DFT results

With DFT-r2SCAN, we obtain for K2SnTe3 [Cmce] (remark: no self-trapped carrier was found) a hole self-trapping energy of 0.00 eV.

Calculations on Lu2Be2SiO7 [P-421m] with DFT-r2SCAN yield a hole self-trapping energy of 0.90 eV, a depth of the self-trapped hole's level of 2.27 eV and a depth of the level of a hole self-trapped on O of 2.27 eV.

Calculations on Zn3BeS4 [I-42m] with DFT-r2SCAN (remark: no self-trapped carrier was found) yield a hole self-trapping energy of 0.00 eV.

With r2SCAN+rVV10, we obtain for MgAl2Se4 [Pc] a hole self-trapping energy of 0.25 eV and a depth of the self-trapped hole's level of 1.03 eV.